Simulation summary

ZnCdTe (18.75% Zn)–CdMgTe (6.25% Cd) heterointerface, (001) orientation, at the in-plane lattice constant of MgTe by HSE06 with spin–orbit coupling => conduction band step from the first layer to the second layer 0.842 eV, valence band step from the second layer to the first layer 0.650 eV, calculated band gap Eg of the first layer 1.343 eV, calculated band gap Eg of the second layer 2.835 eV
MgS–ZnCdS (50% Zn) heterointerface, (001) orientation, at the in-plane lattice constant of GaAs by HSE06 with spin–orbit coupling => conduction band step from the first layer to the second layer -1.023 eV, valence band step from the second layer to the first layer -0.946 eV, calculated band gap Eg of the first layer 4.534 eV, calculated band gap Eg of the second layer 2.565 eV
ZnS0.75Se0.25/GaAs0.25P0.75 on AlP(110) by HSE06 with spin–orbit coupling (remark: this method failed a lab check: barrier for electrons) => conduction band step from the first layer to the second layer 0.115 eV
CdSTe (75% Te)–MgSTe (87.5% Te) heterointerface, (110) orientation, at the in-plane lattice constant of Cd0.5Mg0.5Te by HSE06 with spin–orbit coupling => conduction band step from the first layer to the second layer 1.079 eV, valence band step from the second layer to the first layer 0.519 eV, calculated band gap Eg of the first layer 1.011 eV, calculated band gap Eg of the second layer 2.608 eV
Al0.125Ga0.875As0.375Sb0.625–AlAsSb (50% Sb) heterointerface, (001) orientation, at the in-plane lattice constant of InP by HSE06 with spin–orbit coupling => conduction band step from the first layer to the second layer 0.189 eV, valence band step from the second layer to the first layer 0.549 eV, calculated band gap Eg of the first layer 0.828 eV, calculated band gap Eg of the second layer 1.566 eV
MgS0.125Se0.875/InAs0.5625P0.4375 on CdS0.4375Se0.5625(110) by HSE06 with spin–orbit coupling (remark: this method failed a lab check: barrier for electrons) => conduction band step from the first layer to the second layer -1.020 eV
SiGe (59.375% Ge)–SiGe (37.5% Ge) heterointerface, (001) orientation, at the in-plane lattice constant of Ge by HSE06 with spin–orbit coupling => conduction band step from the first layer to the second layer -0.215 eV, valence band step from the second layer to the first layer 0.107 eV, calculated band gap Eg of the first layer 0.710 eV, calculated band gap Eg of the second layer 0.602 eV
Si0.8125Ge0.1875/Si0.9375Ge0.0625 on Si(001) by HSE06 with spin–orbit coupling => conduction band step from the first layer to the second layer -0.039 eV, valence band step from the second layer to the first layer 0.131 eV, calculated band gap Eg of the first layer 0.980 eV, calculated band gap Eg of the second layer 1.073 eV
Hg0.3125Mg0.6875S0.0625Se0.9375–CdMgS (43.75% Cd) heterointerface, (001) orientation, at the in-plane lattice constant of InP by HSE06 with spin–orbit coupling => conduction band step from the first layer to the second layer 0.492 eV, valence band step from the second layer to the first layer 0.732 eV, calculated band gap Eg of the first layer 1.913 eV, calculated band gap Eg of the second layer 3.137 eV
Ge–AlAsP (12.5% P) heterointerface, (110) orientation, at the in-plane lattice constant of GaAs by HSE06 with spin–orbit coupling (remark: this method failed a lab check: barrier for electrons) => conduction band step from the first layer to the second layer -0.034 eV
Al0.3125Ga0.6875As/Al0.9375Ga0.0625As on GaAs(001) by HSE06 with spin–orbit coupling => conduction band step from the first layer to the second layer -0.117 eV, valence band step from the second layer to the first layer 0.367 eV, calculated band gap Eg of the first layer 1.72 eV, calculated band gap Eg of the second layer 1.97 eV
CdS–HgCdS (68.75% Hg) heterointerface, (001) orientation, at the in-plane lattice constant of InP by HSE06 with spin–orbit coupling => conduction band step from the first layer to the second layer -0.805 eV, valence band step from the second layer to the first layer -0.474 eV, calculated band gap Eg of the first layer 2.092 eV, calculated band gap Eg of the second layer 0.813 eV
β-(Al0.125Ga0.875)2O3–β-Ga2O3 heterointerface, (010) orientation, at the in-plane lattice constant of β-Ga2O3 by a dielectric-dependent hybrid with spin–orbit coupling => conduction band step from the first layer to the second layer -0.221 eV, calculated band gap Eg of the first layer 5.240 eV, calculated band gap Eg of the second layer 5.041 eV
Al0.75Ga0.25As/AlAs0.5625P0.4375 on AlAs0.5625P0.4375(001) by HSE06 with spin–orbit coupling => conduction band step from the first layer to the second layer -0.214 eV, valence band step from the second layer to the first layer 0.411 eV, calculated band gap Eg of the first layer 1.841 eV, calculated band gap Eg of the second layer 2.038 eV
InP–HgMgS (37.5% Hg) heterointerface, (110) orientation, at the in-plane lattice constant of InP by HSE06 with spin–orbit coupling (remark: this method failed a lab check: barrier for electrons) => conduction band step from the first layer to the second layer -0.116 eV
HgZnS (56.25% Hg)–CdMgS (25% Cd) heterointerface, (001) orientation, at the in-plane lattice constant of GaAs by HSE06 with spin–orbit coupling => conduction band step from the first layer to the second layer 1.31 eV, valence band step from the second layer to the first layer 0.995 eV, calculated band gap Eg of the first layer 1.40 eV, calculated band gap Eg of the second layer 3.71 eV